Calculated properties

formula, space group, theory, cell volume [Å³], number of formula units Z, volume per atom [Å³]
AgP2, P21/c, HSE06, 228.4, 4, 19.03
Ca3 N4 Sr1 Zn2, Amm2, PET-MAD-S 1.6 (machine-learned potential), 335.2, 2, 16.76